AsO2 [P-1] / r²SCAN+rVV10 / elastic stiffness constant C$_{44}$: 32.2 GPa / elastic stiffness constant C$_{55}$: 33.4 GPa / elastic stiffness constant C$_{66}$: 21.3 GPa / elastic stiffness constant C$_{14}$: -2.0 GPa / elastic stiffness constant C$_{15}$: 4.4 GPa / elastic stiffness constant C$_{16}$: -1.4 GPa
Sr3Cu2Ga4 [C2/m] / r²SCAN / elastic stiffness constant C$_{46}$: -8.5 GPa
Au$_{3}$Ca$_{4}$Sb [#139] / r²SCAN / elastic stiffness constant C$_{11}$: 83.9 GPa / elastic stiffness constant C$_{12}$: 39.9 GPa / elastic stiffness constant C$_{13}$: 33.8 GPa / elastic stiffness constant C$_{33}$: 86.8 GPa / elastic stiffness constant C$_{44}$: 25.4 GPa / elastic stiffness constant C$_{66}$: 29.1 GPa
FrCl [#221] / r²SCAN+rVV10 / elastic stiffness constant C$_{11}$: 39.5 GPa / elastic stiffness constant C$_{12}$: 11.6 GPa / elastic stiffness constant C$_{44}$: 11.6 GPa
AuMg$_{2}$BaSi [#107] / r²SCAN / elastic stiffness constant C$_{11}$: 100 GPa / elastic stiffness constant C$_{12}$: 22.8 GPa / elastic stiffness constant C$_{13}$: 40.3 GPa / elastic stiffness constant C$_{33}$: 81.1 GPa / elastic stiffness constant C$_{44}$: 33.8 GPa / elastic stiffness constant C$_{66}$: 29.3 GPa
Sc$_{4}$GeSe$_{3}$ [#65] / r²SCAN / elastic stiffness constant C$_{44}$: 43.0 GPa / elastic stiffness constant C$_{55}$: 81.2 GPa / elastic stiffness constant C$_{66}$: 41.5 GPa
C10H4N2S6 [P-1] / r²SCAN+rVV10 / elastic stiffness constant C$_{24}$: 0.9 GPa / elastic stiffness constant C$_{25}$: -0.2 GPa / elastic stiffness constant C$_{26}$: -0.2 GPa / elastic stiffness constant C$_{34}$: -13.9 GPa / elastic stiffness constant C$_{35}$: 2.0 GPa / elastic stiffness constant C$_{36}$: 0.6 GPa
Nb4W3Mo4 [C2/m] / r²SCAN / elastic stiffness constant C$_{44}$: 117 GPa / elastic stiffness constant C$_{55}$: 121 GPa / elastic stiffness constant C$_{66}$: 102 GPa / elastic stiffness constant C$_{15}$: 22.0 GPa / elastic stiffness constant C$_{25}$: -27.5 GPa / elastic stiffness constant C$_{35}$: 5.0 GPa
GaMgAg$_{2}$Te$_{4}$ [#82] / r²SCAN+rVV10 / elastic stiffness constant C$_{16}$: 0.1 GPa
ordered HgTe$_{0.8}$S$_{0.2}$ [#160] / r²SCAN+rVV10 / elastic stiffness constant C$_{11}$: 66.3 GPa / elastic stiffness constant C$_{12}$: 35.9 GPa / elastic stiffness constant C$_{13}$: 32.1 GPa / elastic stiffness constant C$_{33}$: 71.5 GPa / elastic stiffness constant C$_{44}$: 10.1 GPa / elastic stiffness constant C$_{14}$: -6.5 GPa
ZnSr [#166] / r²SCAN+rVV10 / elastic stiffness constant C$_{11}$: 44.5 GPa / elastic stiffness constant C$_{12}$: 20.6 GPa / elastic stiffness constant C$_{13}$: 12.9 GPa / elastic stiffness constant C$_{33}$: 23.5 GPa / elastic stiffness constant C$_{44}$: 6.4 GPa / elastic stiffness constant C$_{14}$: 3.3 GPa
PdNiCa [#74] / r²SCAN / elastic stiffness constant C$_{11}$: 163 GPa / elastic stiffness constant C$_{12}$: 63.6 GPa / elastic stiffness constant C$_{13}$: 83.8 GPa / elastic stiffness constant C$_{22}$: 173 GPa / elastic stiffness constant C$_{23}$: 76.3 GPa / elastic stiffness constant C$_{33}$: 145 GPa